Cu3Mg2SbO6 (C2/m)
functional: the study of doping limits (r2SCAN+rVV10, against HSE06's band edges)
p-type pinning level E_pin − E_VBM: -0.82 eV